DFT results

SrCaP2 in P-62m, bands: hse06, direction: fastest, kelvin: 250, field: 100, length: 50 by ensemble Monte Carlo (on r²SCAN's valleys corrected by HSE06) => Monte Carlo electron mobility along the field at 250 K 350 cm²/(V s)